r²SCAN+rVV10 predicts that Ge1 S4 Sr3 (space group Cm) has a formation energy of -1.9 eV/atom.
r2SCAN gives Cs1 Ni2 S2 (space group I4/mmm) a formation energy of -0.7 eV/atom.
r²SCAN+rVV10 predicts that beta-NaFeO2-type zinc germanium nitride has a formation energy of -0.4 eV/atom.
r2SCAN gives Ni4Al3 (space group R-3) a formation energy of -0.6 eV/atom.
r²SCAN+U predicts that Ni4MnO5 (space group I4/m) has a formation energy of -1.4 eV/atom.
r²SCAN+rVV10 predicts that Br2 Cl1 Cu1 Li2 (space group Cmc2$_{1}$) has a formation energy of -1.4 eV/atom.
r²SCAN+rVV10 gives F1 I2 Lu2 N1 (space group P$\bar{4}$m2) a formation energy of -2.3 eV/atom.
rVV10 predicts that ordered W$_{0.6}$Mo$_{0.4}$Si$_{2}$ (space group C2/m) (remark: doubtful: it includes the strain energy of another functional's geometry) has a formation energy of -0.3 eV/atom.
r2SCAN gives BaBrO2(ClO2) (space group Cm) a formation energy of -0.9 eV/atom.
r²SCAN+U predicts that Ba1 Li1 Mn1 O3 (space group Immm) has a formation energy of -2.2 eV/atom.
HSE06 gives Al(CN2)F (space group Pmmm) a formation energy of -1.3 eV/atom.
PBE predicts that Bi4 La2 Pt3 Sr1 (space group I$\bar{4}$2d) has a formation energy of -0.8 eV/atom.
SevenNet-l3i5+D3(BJ) (machine-learned potential) predicts that Ge2 Pt1 Rb2 (space group P$\bar{3}$m1) has a formation energy of 0.1 eV/atom.
r²SCAN+rVV10 gives NbSeBr (space group P-4m2) a formation energy of -1.1 eV/atom.
HSE06 predicts that Au1 Rb1 S1 (space group Cmcm) has a formation energy of -0.8 eV/atom.
r2SCAN gives K1 O3 Pd2 (space group R$\bar{3}$m) a formation energy of -0.9 eV/atom.
r2SCAN predicts that Li8 Pb3 (space group R$\bar{3}$m) has a formation energy of -0.4 eV/atom.
PBEsol gives Al2 As1 Ga1 Sb2 (space group I$\bar{4}$m2) a formation energy of -0.2 eV/atom.
r2SCAN gives Be2 O5 Sr1 Ti1 (space group R3m) a formation energy of -3.1 eV/atom.
PBE predicts that Sr1 Zn3 (space group P6$_{3}$/mmc) has a formation energy of -0.2 eV/atom.
PBEsol gives Co2Pt2SiGe (space group P3m1) a formation energy of -0.3 eV/atom.
PBE gives CdZn2S2Te (space group P3m1) a formation energy of -0.6 eV/atom.
r²SCAN+rVV10 gives B1 K3 P2 (space group C2/c) a formation energy of -0.5 eV/atom.
r²SCAN+rVV10 predicts that chromium vanadate-III has a formation energy of -2.5 eV/atom.
r²SCAN+rVV10 gives LiSrSb (space group Pnma) a formation energy of -1.1 eV/atom.
r2SCAN predicts that SrMg2Bi2 (space group P-3m1) has a formation energy of -0.8 eV/atom.
r²SCAN+rVV10 predicts that Br5 I1 Ra3 (space group Amm2) has a formation energy of -2.4 eV/atom.
r2SCAN predicts that Ba1 Ge2 Mg2 (space group I4/mmm) has a formation energy of -0.6 eV/atom.
PBE predicts that Rb2 Te3 Ti1 (space group Cmcm) has a formation energy of -0.9 eV/atom.
r²SCAN+rVV10 predicts that Rb4V2O7 (space group C2/m) has a formation energy of -2.5 eV/atom.
r2SCAN predicts that Li1 Mg2 Pt1 (space group Fm$\bar{3}$m) has a formation energy of -0.7 eV/atom.
r2SCAN predicts that Co2 Ge1 Hf1 (space group Fm$\bar{3}$m) has a formation energy of -0.4 eV/atom.